Within WC, A-type gadolinium oxide(0001) surface (17.9-Å-thick slab) (remark: doubtful: it includes the strain energy of another functional's geometry) is found to have a surface energy γ of 0.9 J/m^2.

AlMoB MAB phase(001) surface (9.3-Å-thick slab) was studied in PET-OMat-S (machine-learned potential), where its surface energy γ equals 2.7 J/m^2.

Within r²SCAN+rVV10, the (111) surface of SrV2O6 (strontium metavanadate) in C2/m, monoclinic is found to have a surface energy γ of 0.5 J/m^2.

Pt2RbGe2(001) surface in I4/mmm, tetragonal (alternative slab cut) was studied in r²SCAN, where its surface energy γ equals 0.5 J/m^2.

NiAcGe2(111) surface in Pmmn, orthorhombic (without spin polarization) was studied in r²SCAN, where its surface energy γ equals 1.1 J/m^2.

The (001) surface of CsRu4As3 in P4/mmm (another cut) was studied in r²SCAN+rVV10, where its surface energy γ equals 0.7 J/m^2.

When Pd (fcc, Fm-3m) is measured, the mean surface energy is 2.1 J/m². hcp palladium(0001) surface (9.3-Å-thick slab) was studied in GGA-PBEsol (remark: doubtful: it includes the strain energy of another functional's geometry), where its surface energy γ equals 1.6 J/m^2.

Within r²SCAN, Ga2Mg2La(111) surface in P4/mmm, tetragonal is found to have a surface energy γ of 0.9 J/m^2.

In2Ni(110) surface in Fm-3m, cubic (without spin polarization) was studied in r²SCAN+rVV10, where its surface energy γ equals 1.2 J/m^2.

Within r²SCAN, TiAs2-type hafnium diantimonide(110) surface is found to have a surface energy γ of 0.9 J/m^2.

Sn4PbSe5(100) surface in I4/mmm, tetragonal (4.2-Å-thick slab) was studied in r²SCAN, where its surface energy γ equals 0.1 J/m^2.

PdSrH(111) surface in Cmcm, orthorhombic was studied in r²SCAN, where its surface energy γ equals 0.5 J/m^2.